Crystal & Space group & Case & Functional & Remark & Formation energy (E$_{F}$ = E$_{g}$/2) [eV] \\
\hline
T2-MgAl2C2 & P-3m1 & N on C's site, in the growth that favours it most & r2SCAN with HSE06 band edges & - & 0.85 \\
U$_{3}$CdNa$_{4}$N$_{8}$ & R$\bar{3}$m & H in an interstitial position, in the growth that favours it most & r2SCAN with HSE06 band edges & - & 0.59 \\
In$_{2}$ZnAg$_{2}$S$_{5}$ & Cm & Zn-on-In antisite defect, site 2a at 0.81 0 0.8, in the growth that favours it most & r2SCAN with HSE06 band edges & - & 0.01 \\
Y$_{3}$LaO$_{6}$ & C2 & Zr substituting for La, site 2a at 0 0 0, in the growth that favours it most & r2SCAN with HSE06 band edges & further charges may be stable & -1.45 \\
GaSr$_{2}$SiP & P2$_{1}$/m & C substituting for P, in the growth that favours it most & r2SCAN+rVV10 with HSE06 band edges & - & 2.04 \\
ZrY$_{2}$CaO$_{6}$ & R3 & Ca vacancy, in the growth that favours it most & r2SCAN with HSE06 band edges & further charges may be stable & 0.72 \\
MgCu$_{2}$SiSe$_{4}$ & Pmn2$_{1}$ & Mg vacancy, in the growth that favours it most & r2SCAN with HSE06 band edges & further charges may be stable & 0.43 \\
wolframite-type TaScO$_{4}$ & P2/c & H in an interstitial position, in the growth that favours it most & r2SCAN with HSE06 band edges & further charges may be stable & 0.54 \\
Mo$_{2}$Zn$_{3}$O$_{9}$ & P2$_{1}$/m & Li substituting for Zn, site 2e at 0.1 0.25 0.76, in the growth that favours it most & r2SCAN with HSE06 band edges & further charges may be stable & 0.50 \\
ScAgCaS$_{3}$ & P2$_{1}$/m & Ca vacancy, in the growth that favours it most & r2SCAN with HSE06 band edges & further charges may be stable & -0.12 \\
CaAg2O4 & I41/a & interstitial H, in equilibrium with the phases into which the crystal would decompose & r2SCAN with HSE06 band edges & further charges may be stable & 0.46 \\
Cu10Te4S13 & Cm & P on S's site, site 2a at 0.74 0 0.77, in the growth that favours it most & r2SCAN with HSE06 band edges & further charges may be stable & 2.30 \\
La2MgTiO6 & P21/c & Al on Mg's site, in the growth that favours it most & r2SCAN with HSE06 band edges & further charges may be stable & -1.40 \\
Ti$_{3}$Bi$_{6}$TeO$_{18}$ & P1 & Sn substituting for Bi, site 1a at 0 0 0, in the growth that favours it most & r2SCAN with HSE06 band edges & - & 1.85 \\
SrLi$_{2}$GeS$_{4}$ & I$\bar{4}$2m & La substituting for Sr, in the growth that favours it most & r2SCAN with HSE06 band edges & further charges may be stable & 0.13 \\
Cd$_{2}$K$_{3}$SbO$_{6}$ & C2/m & O vacancy, site 4i at 0.27 0 0.69, in the growth that favours it most & r2SCAN with HSE06 band edges & further charges may be stable & 0.77 \\
MgCd2ZnTe4 & I-4 & Cd vacancy, site 2c at 0 0.5 0.25, in the growth that favours it most & r2SCAN+rVV10 with HSE06 band edges & further charges may be stable & 1.16 \\
BeHg$_{4}$Se$_{5}$ & I$\bar{4}$ & Br substituting for Se, site 2c at 0 0.5 0.25, in the growth that favours it most & r2SCAN+rVV10 with HSE06 band edges & - & -0.18 \\
AgGaSiSe4 & I-4 & F on Se's site, in the growth that favours it most & r2SCAN+rVV10 with HSE06 band edges & - & 1.54 \\
NbAgRb$_{2}$S$_{4}$ & Fddd & Ba substituting for Rb, in the growth that favours it most & r2SCAN+rVV10 with HSE06 band edges & further charges may be stable & 0.87 \\
Ca$_{4}$CN$_{4}$ & Pnma & Er substituting for Ca, site 4c at 0.14 0.25 0.76, in the growth that favours it most & r2SCAN with HSE06 band edges & - & 0.29 \\
Sr6SnO8 & Fm-3m & F on O's site, site 24e at 0.21 0 0, in the growth that favours it most & r2SCAN with HSE06 band edges & - & -0.46 \\
Cu3In2GaSe6 & C2 & Ga vacancy, in the growth that favours it most & r2SCAN with HSE06 band edges & - & 1.94 \\
HfCu$_{2}$Te$_{2}$S & C2/m & Te-on-S antisite defect, in the growth that favours it most & r2SCAN with HSE06 band edges & Its formation energy is below zero at every Fermi level, so either the crystal takes up this defect in bulk, or a competing phase that would limit it isn't listed & -0.19 \\
ZnCdMg$_{2}$Se$_{4}$ & I$\bar{4}$2m & Zn-on-Mg antisite defect, in the growth that favours it most & r2SCAN+rVV10 with HSE06 band edges & - & 0.02 \\
C$_{2}$H$_{9}$BKN & P2$_{1}$/c & O substituting for N, in equilibrium with the phases into which the crystal would decompose & r2SCAN+rVV10 with HSE06 band edges & - & 1.89 \\
Ca5Si2N6 & C2/m & C on N's site, site 4i at 0.36 0 0.07, in the growth that favours it most & r2SCAN with HSE06 band edges & - & 0.92 \\
Sr$_{2}$P$_{6}$O$_{17}$ & P2$_{1}$ & F substituting for O, site 2a at 0.23 0.98 0.04, in the growth that favours it most & r2SCAN with HSE06 band edges & - & 1.01 \\
ZnMgSrF$_{6}$ & P$\bar{3}$1c & O substituting for F, in the growth that favours it most & r2SCAN with HSE06 band edges & - & 2.05 \\
Zn$_{4}$CdSe$_{5}$ & R3m & In substituting for Cd, in the growth that favours it most & r2SCAN with HSE06 band edges & - & -0.21 \\
AsP$_{5}$ & Cm & S substituting for P, site 2a at 0.26 0 0.14, in the growth that favours it most & r2SCAN+rVV10 with HSE06 band edges & - & 1.03 \\
InScAg$_{2}$O$_{4}$ & P$\bar{3}$m1 & Sn substituting for In, in equilibrium with the phases into which the crystal would decompose & r2SCAN with HSE06 band edges & - & 0.19 \\